Hf$_{3}$Co$_{2}$Zn$_{3}$ (P$\bar{6}$2m) by r2SCAN meta-GGA -> density of states at the Fermi level with spin-orbit coupling 0.62 per eV per atom, cohesive energy including spin-orbit coupling 4.24 eV atom⁻¹
LiAg$_{2}$Cl$_{3}$ (Cmmm) by DD-RSH-CAM -> calculated band gap 3.9 eV
CaPt$_{2}$In$_{7}$ (I4/mmm) by r2SCAN meta-GGA -> N(E$_{F}$) 0.46 per eV per atom
Sc$_{4}$Pt$_{3}$Ga (Im$\bar{3}$m) by r2SCAN meta-GGA -> width of the photon-energy range with indefinite permittivity 0.00 eV, metric chroma (C*) 15.3, lightness L* 71, a* 6, b* 14, smallest principal plasma frequency ħω_p 5.07 eV
Ag$_{8}$In$_{2}$Al (C2/m) by r2SCAN meta-GGA -> absolute value of the nuclear quadrupole coupling constant of aluminum 11.9 MHz, highest pure quadrupole resonance frequency of aluminum 3.52 MHz
WIr$_{3}$Ni$_{4}$ (I4/mmm) by PBEsol+DMFT -> max. long-lived d moment (PM state) 0.062 μ_B, max. d-shell μ$_{inst}$ 1.054 μ_B, quasiparticle mass renormalization 1.165
Sr$_{2}$Mg$_{3}$ZnGe$_{4}$ (P$\bar{4}$m2) by r2SCAN meta-GGA -> average Sr Bader charge 1.37 e, average Mg Bader charge 1.51 e, average Zn Bader charge 0.04 e, average Ge Bader charge -1.83 e
Ca$_{3}$AlN$_{3}$ (P2$_{1}$/c), (001)-oriented surface, outermost layer Ca, subsurface N by r2SCAN meta-GGA -> Δz of surface Ca (positive away from the slab center) 0.09 angstrom
Hf12ZrN7 (R-3), interstitial P by DFT (PBEsol) -> binding energy E$_{b}$ of one inserted P atom 1.37 eV, partial atomic volume of a single added P atom 13.8 Å^3, net spin moment change of the simulation cell after inserting one phosphorus atom 0.00 μ_B
RbCuCl3 (C2/c) by r2SCAN+rVV10 -> m$_{h}$ at 13° to [100] 12 m_0, hole effective mass at 13° from the c* axis 16 m_0, b-axis hole effective mass 28 m_0
CoCrTe$_{4}$ (P2/m) by r2SCAN+rVV10 -> elastic shear modulus 17.5 GPa, Young modulus 46.6 GPa, Poisson coefficient 0.33, volumetric mass density 7.09 g/cm^3, bulk modulus under hydrostatic loading 42.1 GPa, universal anisotropic index 1.9
Hf$_{4}$IrCu (P4/mmm) by r2SCAN meta-GGA (remark: metallic, and in good metals electrons carry most of the heat) -> ratio of bulk to shear moduli (K/G) 2.35, longitudinal elastic wave velocity (v$_{l}$) 4.00 km/s, sound velocity v$_{T}$ (shear mode) 2.08 km/s, Debye sound velocity v$_{D}$ 2.33 km/s, Debye temperature (Θ$_{D}$) 262 K, κ$_{ph}$,min 0.65 W/(m·K)
FrLi2P (Pmmn) by r2SCAN+rVV10 -> electron effective mass for density of states calculations 0.23 m_0, effective density of states in the conduction band at 300 K 2.8e+18 per cm³, energy separation to the next conduction band 0.66 eV, m$_{h}$ 0.72 m_0, valence band DOS mass 1.9 m_0, valence band effective density of states N$_{v}$ at 300 K 6.4e+19 per cm³
CsLuW$_{2}$O$_{8}$ (P2/c), 600 K by r2SCAN meta-GGA -> lattice thermal conductivity 1.2 W/(m·K), lattice contribution to thermal conductivity in the isotopically pure limit 1.2 W/(m·K), lattice thermal conductivity at a grain size of 100 nm 1.1 W/(m·K), thermal diffusivity of the lattice 0.48 mm²/s, constant-volume volumetric heat capacity ρc_v 2.54 MJ/(m³ K), C$_{v}$-weighted anharmonic phonon linewidth as % of frequency 5.6
Rh$_{3}$Pt$_{2}$Ga$_{3}$ (Immm) by r2SCAN meta-GGA -> interband ε$_{2}$ at 0.5 eV 69, interband ε$_{2}$ at 0.75 eV 43, interband ε$_{2}$ at 1 eV 37, interband ε$_{2}$ at 1.25 eV 33, interband ε$_{2}$ at 1.5 eV 25, interband ε$_{2}$ at 2 eV 20
film of tetragonal LaCuOSe (102) on hexagonal SrAs (10$\bar{1}$0) by r2SCAN+rVV10 -> work of separation (WoS) 1.02 J/m2, shortest interatomic distance across the interface 2.38 angstrom, dipole potential step across the interface 0.46 eV
BiZn$_{2}$VO$_{6}$ (P$\bar{1}$), bismuth-on-zinc antisite defect, Wyckoff site 2i, x = 0.28, y = 0.91, z = 0.59 by HSE06 hybrid DFT (remark: further charges may be stable) -> E(+/3+) - E$_{VBM}$ 0.93 eV, E$_{CBM}$ - E(+/3+) 3.11 eV
HfTiMnCo (F$\bar{4}$3m) by r2SCAN meta-GGA -> plasma frequency 3.34 eV, rms Fermi velocity ⟨v_F²⟩^(1/2) 4.36 ×10⁵ m/s, λ × ρ$_{0}$ 20.4 ×10⁻¹⁶ Ω m²
NiPt(BO$_{3}$)$_{2}$ (R$\bar{3}$) by r2SCAN+U -> electron effective mass for density of states calculations 6.4 m_0, effective density of states in the conduction band at 300 K 4.1e+20 per cm³, gap to the next-higher conduction band in the same spin channel 0.19 eV, energy separation to the opposite-spin conduction band minimum 0.13 eV, m$_{h}$ 2.4 m_0, valence band DOS mass 7.5 m_0
CaPd$_{4}$SnP$_{2}$ (P4/mmm) by HSE06 hybrid DFT -> calculated band gap 0.0 eV
Mg4Pd5Sn4 (R3m) by r2SCAN meta-GGA -> bare conduction-electron plasma energy E$_{p}$ 5.93 eV, unscreened plasma energy (minimum over polarisation directions) 5.18 eV, ħω of the lowest plasmon 2.62 eV, width of the transparent window on the high-energy side of the plasmon 0.00 eV, Q$_{LSP}$ (−ε′/ε″) at 633 nm 2.8, solar absorptance at zero transmittance 25 %
Sc$_{4}$PdAl (F$\bar{4}$3m) by r2SCAN meta-GGA -> Curie temperature 68 K, magnetic ordering temperature in the mean-field approximation 82 K, Curie–Weiss θ 81 K, magnon bandwidth W 171 meV
BaSc$_{2}$Bi$_{2}$O (P4/mmm) by r2SCAN+rVV10 -> interband ε$_{2}$ at 3 eV 12, interband ε$_{2}$ at 5 eV 9.1
SrZnMnF$_{6}$ (P312) by r2SCAN+U shifted to the HSE06 gap -> n(E ⊥ c) at 589 nm 1.47, refractive index for 589 nm light polarised parallel to the c-axis 1.46
Pb$_{4}$Zr$_{3}$TiO$_{12}$ (I4mm), p-type transport by HSE06 + SOC -> Seebeck coefficient at 300 K and a carrier concentration of 1e+18 cm⁻³ 498 μV K⁻¹, Seebeck coefficient at 300 K and a carrier concentration of 1e+19 cm⁻³ 301 μV K⁻¹, Seebeck coefficient at 300 K and a carrier concentration of 1e+20 cm⁻³ 125 μV K⁻¹, Seebeck coefficient at 300 K and a carrier concentration of 1e+21 cm⁻³ 33 μV K⁻¹
Mg$_{2}$Al$_{2}$Se$_{3}$S$_{2}$ (P$\bar{3}$m1) by r2SCAN+rVV10 -> square root of the per-axis mean-square displacement (MSD) of Mg at 298 K 0.110 angstrom, square root of the per-axis mean-square displacement (MSD) of Al at 298 K 0.100 angstrom, square root of the per-axis mean-square displacement (MSD) of Se at 298 K 0.097 angstrom, square root of the per-axis mean-square displacement (MSD) of S at 298 K 0.104 angstrom
Na$_{4}$Li$_{2}$PSb (Amm2) by DFT (PBEsol) (remark: without LO-TO splitting) -> highest optical phonon frequency at Γ 543 1/cm
Sr$_{7}$Br$_{2}$Cl$_{12}$ (P$\bar{6}$) by r2SCAN+rVV10 shifted to the HSE06 gap -> static refractive index n(0) 1.79, ε$_{∞}$ 3.20, real part of the complex refractive index at 589 nm 1.82, long-wavelength Δn 0.008, birefringence at a wavelength of 589 nm 0.008, Abbe's number 42
MnFePtGa (Imm2) by r2SCAN meta-GGA -> largest sphere-integrated spin magnetic moment 3.84 μ_B, energy of the lowest competing magnetic order relative to the lowest altermagnetic order -1.7 meV per magnetic atom
Li3CoMn2O6 (C2) by HSE06 hybrid DFT -> calculated band gap 2.7 eV
ZnInSbF6 (P3) by r2SCAN+rVV10 -> average Bader volume per Zn atom 9.1 Å^3, average Bader volume per In atom 27.0 Å^3, average Bader volume per Sb atom 18.5 Å^3, average Bader volume per F atom 15.0 Å^3
Ag$_{3}$In(PO$_{4}$)$_{2}$ (C2/m) by r2SCAN meta-GGA -> electron effective mass for density of states calculations 0.44 m_0, effective density of states in the conduction band at 300 K 7.4e+18 per cm³, energy separation to the next conduction band 2.55 eV, m$_{h}$ 3.9 m_0, valence band DOS mass 6.1 m_0, valence band effective density of states N$_{v}$ at 300 K 3.8e+20 per cm³